[r2SCAN] Gd3Pt2Tl3 intermetallic in P-62m: magnetization M = 0.00 Bohr magnetons per atom
[SOGGA] VCrO2 in R-3m (remark: not the ground state): magnetization M = 0.74 Bohr magnetons per atom